First-principles data

Ra3Ti2O7 in I4/mmm by r2SCAN shifted to the HSE06 gap → onset of direct absorption at 1 per μm 3.31 eV, calculated onset above band gap 0.06 eV, onset of direct absorption at 10 per μm 3.99 eV, direct absorption at 589 nm 0.00 per μm, efficiency of an ideal solar cell 0.5 μm thick by direct absorption 1.7 %
In4Br7 (indium bromide) in R-3m by r2SCAN+rVV10 shifted to the HSE06 gap → onset of direct absorption at 1 per μm 3.21 eV, calculated onset above band gap 0.25 eV, onset of direct absorption at 10 per μm 3.53 eV, direct absorption at 589 nm 0.00 per μm, efficiency of an ideal solar cell 0.5 μm thick by direct absorption 2.7 %